Compound	Symmetry	Theory	Figure of merit zT at 900 K and optimal electron doping, with κ$_{l}$ scaled from its 300 K value
Y$_{4}$Al$_{4}$O$_{11}$	P1	derived from AMSET without the carriers' screening of phonons (r2SCAN's bands fitted to HSE06's, with spin-orbit coupling), and from the phonons' Boltzmann equation (r2SCAN)	0.0404